DFT results

Formula	Symmetry	Theory	Remark	Magnetic moment [μB/formula unit]
V₃Mo₂Tc₃	Pmmm, no. 47	revTPSS	-	0.00
LiHfIrPb	F4̄3m, no. 216	r²SCAN	-	0.00
RbMnThS₃	Cmcm, no. 63	r2SCAN+rVV10	-	4.00
Mn2Co5Ni	P4/mmm	LAK	another spin order may be lower	16.30
FeCoPtNi	Pmmm, no. 47	GGA-PBEsol	-	5.58
Ba5Hf4S13	I4/mmm	r2SCAN+rVV10	-	0.00
HfTi₂VO₈	P2/m, no. 10	r²SCAN	another spin order may be lower	1.00
potassium beryllium phosphate	R3, no. 146	r²SCAN	-	0.00
α-ditin pyrophosphate	P2₁/c, no. 14	r²SCAN	-	0.00
Fe₂CoPd₃	P4/mmm, no. 123	v2-sregTM	-	8.94
NiS₂O₇	P1̄, no. 2	GGA-PBEsol	another spin order may be lower	2.00
TaWCo₆	P6̄m2, no. 187	GGA-PBE	doubtful; other calculations of this phase find no net moment	1.83
copper(II) gallate	Fd3̄m, no. 227	revPBE	not the ground state	0.00
lanthanum pyrosilicate	P2₁/c, no. 14	r²SCAN	-	0.00
NbTaCr₂C₄	R3̄m, no. 166	GGA-PBEsol	another spin order may be lower	3.12
rutile nickelous fluoride	-	LAK	-	0.00